FePt9Cu2 (P4/mmm) | PBEsol+DMFT | largest long-lived d-shell local moment in the paramagnetic state: 2.965 μ_B | maximum instantaneous local moment of a d shell: 3.111 μ_B
tetragonal CuIn2PS2 (I-4m2) | hybrid DFT (HSE06) | calculated E_g (direct): 0.98 eV
tetragonal K2PtBr6 (P4/mnc), +2.25% biaxial strain in the (001) plane | HSE06@PBE | calculated E_g: 2.3 eV
monoclinic Ni5Sb2 (C2/m) | DFT (r2SCAN) | abs. cross section per particle volume (small sphere in water, 400–700 nm): 21 μm²/μm³ | abs. cross section per particle volume (small sphere in water, 700–1350 nm): 6.5 μm²/μm³
monoclinic RbVF4·2H2O (C2/c), (1 0 0) face, terminated by half a plane of Rb over H | r2SCAN+U | surface formation energy: 0.3 J m-2
tetragonal LaNi2Ga2 (I4/mmm) | DFT (r2SCAN) | abs. cross section per particle volume (small sphere in water, 400–700 nm): 23 μm²/μm³ | abs. cross section per particle volume (small sphere in water, 700–1350 nm): 7.6 μm²/μm³
Ca2PtGeSi2 (Fmmm) | DFT (r2SCAN) | ω_p: 3.13 eV | √⟨v_F²⟩: 4.97 ×10⁵ m/s | ρλ: 26.4 ×10⁻¹⁶ Ω m² | minimum plasma frequency: 2.18 eV | largest intraband plasma frequency: 3.60 eV | electrical resistivity times electron mean free path (ρ·λ) for transport along the best axis: 20.8 ×10⁻¹⁶ Ω m²
orthorhombic CsZnRhF6 (Imma) | DFT (r2SCAN) | electron effective mass m*: 2.70 m_0
monoclinic Mg18Ni8ZnGaSb8Te12 (Pm) | DFT (r2SCAN) | net magnetization: 0.0 μB per atom
orthorhombic CuAuSn2Se4 (Fmm2) | r2SCAN+rVV10 (remark: metallic, and in good metals electrons carry most of the heat) | ratio of bulk to shear moduli (K/G): 3.07 | longitudinal acoustic velocity: 2.72 km/s | transverse speed of sound: 1.30 km/s | average speed of sound: 1.46 km/s | T_Debye: 150 K | minimum lattice thermal conductivity: 0.35 W/mK
tetragonal FeRh3Ga4 (P4/mmm) | DFT (r2SCAN) | modulus of rigidity (G): 76.1 GPa | E: 200 GPa | Poisson's ratio: 0.31 | mass per unit volume: 10 g/cm^3 | bulk modulus B: 177 GPa | universal elastic anisotropy index: 0.16
Sc2LiGa (I4/mmm) | DFT (r2SCAN) | mass per unit volume: 3.619 g/cm^3 | average nearest-neighbor distance ⟨d_NN⟩: 2.917 Å | average distance from Li to its 8 nearest neighbors: 2.917 Å
orthorhombic CaCu2As2 (Cmme), Ag_Cu (5-fold site), 1 in 12 | HSE12 | density of states within about 0.4 eV of the Fermi energy: 0.179 states/eV per atom
orthorhombic MgHg2S3 (Cmc21), (0 1 0) face, terminated by S over MgHg2S2, from the bulk band edges | hybrid DFT (HSE06) | E_vac − E_CBM: 4.8 eV
orthorhombic TlNiGaO4 (Imma) | r2SCAN+U | splitting between the top valence band and the next same-spin band: 0.00 eV
monoclinic CsVS2 (C2/c), -3% uniaxial strain along [010] | SevenNet-l3i5 (machine-learned potential) | strain energy: 1.292 meV/atom | σ_uniaxial (tensile > 0): -0.443 GPa
rhombohedral ordered Sr0.25Ca0.75Mg2 (R3m) | DFT (r2SCAN) | CIELAB lightness L*: 91 | color coordinate a*: -2 | CIE 1976 b* coordinate: 19 | metric chroma C*_ab: 19
monoclinic YMo2SbO9 (C2/c) | hybrid DFT (HSE06) | calculated E_g: 4.2 eV
Sr3MgPtO6 (R-3c), (11-20) surface, ending in 2 Sr over 2 O, from the bulk band edges | DFT (r2SCAN) | surface ionisation energy: 3.2 eV
cubic Al4N3P (P-43m), +2.25% biaxial strain in the (001) plane | DFT-PBEsol | lowest optical-branch frequency at the BZ center (negative for an imaginary mode): 228.7 1/cm | average lattice thermal conductivity at 300 K: 53.13 W/mK | basal-plane (⊥ c) lattice thermal conductivity at T = 300 K: 54.17 W/mK | lattice contribution to the c-axis thermal conductivity at 300 K: 51.05 W/mK | lattice thermal conductivity (κ_xx + κ_yy + κ_zz)/3 at 300 K with one isotope per element: 53.14 W/mK
trigonal NiIrF6 (P-31c), (0001) face, terminated by 3 F over Ir, from the bulk band edges | hybrid DFT (HSE06) | surface ionisation energy: 9.9 eV
KAs4O6I (P6/mmm), at 300 K | r2SCAN+rVV10 | lattice contribution to the thermal conductivity: 3.9 W/mK | lattice thermal conductivity without isotope scattering: 3.9 W/mK | κ_ph with boundary scattering for 100 nm grains: 3.5 W/mK | lattice heat diffusivity: 2.1 mm²/s | volumetric specific heat at constant volume: 1.83 MJ/(m³ K) | anharmonic linewidth/frequency (heat-capacity-weighted, %): 3.5
orthorhombic Mg3TaRh4 (Pmmm) | DFT (r2SCAN) | formation energy from the elements: -0.6 eV atom⁻¹
orthorhombic CuZn2AlSe4 (Pmn21) | DFT (r2SCAN) | net magnetization: 0.0 μB per atom
monoclinic TlCuMnTe2Se (P21/m) | r2SCAN+rVV10 | N_4p(E_F) of Se in states/(eV·Se atom): 0.43
RbEuPSe4 (P21/m) | r2SCAN+rVV10 | formation energy from the elements: -1.2 eV atom⁻¹
ZrFe4Si2 (Pnnm) | DFT (r2SCAN) | ω_p: 3.29 eV | √⟨v_F²⟩: 3.23 ×10⁵ m/s | ρλ: 16.0 ×10⁻¹⁶ Ω m² | minimum plasma frequency: 2.96 eV | largest intraband plasma frequency: 3.69 eV | electrical resistivity times electron mean free path (ρ·λ) for transport along the best axis: 13.6 ×10⁻¹⁶ Ω m²
Bi4Si3O12 (110)/PbSe (110) interface | r2SCAN+rVV10 | work of separation: 0.511 J m-2 | d_min (film–substrate): 2.34 Å | potential step due to the interface dipole: -0.00600 eV
trigonal Pb5HgS6 (P-3m1) | DFT (r2SCAN) | volume: 26 Å³ per atom
C20H14N2O8 (P-1) | r2SCAN+rVV10 | nitrogen 2p occupation number per atom: 3.0 | centre of gravity of the occupied N 2p states with respect to the top of the valence band: -6.94 eV
monoclinic Sb2S3 (C2/m), Sn_Sb, site 4i at 0.25 0 0.68 | hybrid DFT (HSE06) | E(1+/1-) - E_VBM: 0.51 eV | E_CBM - E(1+/1-): 1.25 eV
orthorhombic KCuS (Pnma), Zn_Cu | r2SCAN+rVV10 with HSE06 band edges | ZPL energy for hole capture by the 0 charge state: 1.94 eV | relaxation energy E_rel (hole capture, initial charge 0): 0.74 eV | average phonon energy for hole capture in charge state 0: 22 meV | lower limit of the Huang-Rhys parameter for hole capture at q = 0: 34.3 | classical barrier for nonradiative hole capture in charge state 0: 0.49 eV | photoluminescence peak energy for radiative recombination of a valence-band hole with the defect in charge state 0: 1.20 eV